Calculated properties

According to r2SCAN, Ge6Mn6Ti (space group P6/mmm) has an E_form of -0.22 eV per atom.
At the SCAN level, GeO8Ru3 (space group Pmmm) shows an E_form of -1.35 eV per atom.
According to r2SCAN, CuS5Sc6 (space group C2/m) has an E_form of -1.80 eV per atom.
According to BEEF-vdW, O4SiTi (space group P2/c) has an E_form of -2.79 eV per atom.